Simulation summary

Calculations on LuOs3B2 [P6/mmm] with r2SCAN yield a crystallographic density Dx of 16.20 g cm⁻³, an E_hull (compound itself excluded from the hull) of 90 meV/atom, a cohesive energy per atom of 7.21 eV per atom and a DOS at EF of 0.45 per eV per atom. With r2SCAN+D4, we obtain for YH2Cl [R-3m] a crystallographic density Dx of 3.63 g cm⁻³ and an E_hull (compound itself excluded from the hull) of -19 meV/atom. With r2SCAN, we obtain for CaNi3Si2 [P6/mmm] a crystallographic density Dx of 5.47 g cm⁻³, a cohesive energy per atom of 4.82 eV per atom and a DOS at EF of 0.66 per eV per atom. Calculations on Cs3VS4 [I-43m] with PBE yield a crystallographic density Dx of 3.22 g cm⁻³, an E_hull (compound itself excluded from the hull) of 67 meV/atom and a cohesive energy per atom of 3.64 eV per atom. Calculations on LiAgB2O4 [P1] with r2SCAN+rVV10 yield a crystallographic density Dx of 4.11 g cm⁻³ and a cohesive energy per atom of 5.70 eV per atom. Calculations on Ti2TcSi6 [I4/mmm] with r2SCAN yield a crystallographic density Dx of 4.95 g cm⁻³, an E_hull (compound itself excluded from the hull) of 131 meV/atom, a cohesive energy per atom of 5.26 eV per atom and a DOS at EF of 0.46 per eV per atom. With r2SCAN, we obtain for Ba2LaNbO6 [C2/m] a crystallographic density Dx of 6.18 g cm⁻³ and a cohesive energy per atom of 6.44 eV per atom. With r2SCAN, we obtain for rock-salt lanthanum monoarsenide a crystallographic density Dx of 5.95 g cm⁻³. With r2SCAN, we obtain for SmNi4In [F-43m] a crystallographic density Dx of 9.53 g cm⁻³, an E_hull (compound itself excluded from the hull) of 1 meV/atom and a DOS at EF of 0.63 per eV per atom. Calculations on γ-manganese(III) oxide hydroxide [P21/c] with r2SCAN yield a crystallographic density Dx of 4.32 g cm⁻³, an E_hull (compound itself excluded from the hull) of -19 meV/atom and a cohesive energy per atom of 4.52 eV per atom. When it is measured, the density is 4.4 g/cm³ (manganite). Calculations on Lu2ZrSb2 [P4/nmm] with r2SCAN+rVV10 yield a crystallographic density Dx of 8.85 g cm⁻³, an E_hull (compound itself excluded from the hull) of 11 meV/atom, a cohesive energy per atom of 5.15 eV per atom and a DOS at EF of 0.40 per eV per atom. With r2SCAN+rVV10, we obtain for CsLiInCl5 [P4/nmm] a crystallographic density Dx of 3.56 g cm⁻³, an E_hull (compound itself excluded from the hull) of 119 meV/atom and a cohesive energy per atom of 3.24 eV per atom.